First-principles data

Within r²SCAN, the Sc-Ti-Pd compound Sc5TiPd6 (Immm, #71) is found to have a volume of the unit cell of 421.4 Å³ and a number of atoms in the cell of 24.